DFT results

Formula; Theory; Remark; out-of-plane static dielectric constant of the film
P21 HfZrO4(001) on Fm-3m TiC(100); r2SCAN+rVV10; this method missed its lab check; 19.9
P21/c La2Si2O7(001) on P4/mmm TiAl(001); r2SCAN+rVV10; this method missed its lab check; 10.7
cubic SrF2(111)/1L-MoTe2 interface; r2SCAN+rVV10; this method missed its lab check; 6.40
Pnma CaZrO3(010) on P4/mmm TiAl(110); r2SCAN+rVV10; "it rests on a soft mode; this method missed its lab check"; 47.4
P63/mmc BN(0001) on monolayer ZrS2; r2SCAN+rVV10; this method missed its lab check; 3.24